Calculations on AlTi3S6 (space group C2/c) with HSE06 yield a max. abs. magnetic moment per Ti atom (within atomic spheres) of 0.75 Bohr magnetons.
With a learned potential, we obtain for amorphous Si₀.₉₄Sc₀.₀₆O₁.₂₆₇N₀.₄₆₉ a mass density of 2.563 g/cm3, a total atom concentration of 75.489 atoms/nm³ and a mean cationic coordination number of 4.065.
Calculations on monoclinic terbium niobate with r²SCAN yield a u_rms(O) along a at 298 K of 0.084 Å, an rms displacement of O along the b axis at 298 K of 0.081 Å and a root mean square atomic displacement (O, ∥ c, 298 K) of 0.084 Å.
With HSE06, we obtain for Cl on Se's site in CuAuSe4 (space group P21/m) (site 2e at 0.65 0.25 0.07) (remark: further charges may be stable) a (0/+1) thermodynamic transition level above the valence band edge of 0.47 eV and a donor ionization energy (0/+1) of 0.02 eV.
With r²SCAN, we obtain for monoclinic Cu₂CdSnSeS₃ (space group Cm) (T = 300 K) a cubic anharmonicity of the forces at classical thermal amplitudes as a percentage of the harmonic term of 23, a four-phonon scattering as a percentage of all scattering of heat-carrying phonons of 18 and an off-diagonal contribution to lattice thermal conductivity in percent of 2.
With r²SCAN, we obtain for trigonal Ta₃W₄Mo₂ (space group P-3m1) a width of the hyperbolic region of 0.00 eV and a mean imaginary part of the interband dielectric function from 800 to 2500 nm of 37.
With r2SCAN-L, we obtain for monoclinic Co₂Ni₂AgAl₅ (space group P2/m) (pressurized to 4 GPa) a mean density of states in a window of roughly ±0.2 eV centred on EF of 0.490 states/eV per atom.
Calculations on rhombohedral CaScMg₂Pd₄ (space group R-3m) with r²SCAN yield a closest Sc–Pd contact distance of 2.69 Å, a closest Mg–Pd contact distance of 2.76 Å and a closest Ca–Pd contact distance of 2.92 Å.
Calculations on trigonal CaBe₂As₂ (space group P-3m1) (T = 300 K) with r²SCAN yield a lattice thermal conductivity along the a axis within a single 100 nm grain of 20 W/m·K, a b-axis κph within one 100 nm crystallite of 20 W/m·K and a c-axis κph within one 100 nm crystallite of 9.5 W/m·K.
With r2SCAN with HSE06 band edges, we obtain for a Ta-site vacancy in monoclinic Ca₄Ta₂O₉ (space group P2₁/c) (4e Wyckoff site, (x, y, z) = (0.17, 0.51, 0.34)) a full width at half maximum of the emission band at room temperature for electron capture at charge -4 of 0.61 eV.
With r2SCAN+rVV10, we obtain for amorphous Ge40Se52Te8 (remark: a learned potential made the glass) a harmonic heat capacity at 500 K of 0.305 kJ/(kg K) and a harmonic heat capacity at 600 K of 0.306 kJ/(kg K).
Calculations on Sr2RhO3 (space group Immm) with r²SCAN yield an E_form of -2.3 eV atom⁻¹.